Calculated properties

PBEsol gives monoclinic Cl1 I3 Pb1 Tl2 in Cm (remark: doubtful: the cell and its end members may not have kept one structure) an energy of mixing from Tl2PbI4 and Tl2PbCl4 in the C2/m structure of 3.187 meV/atom.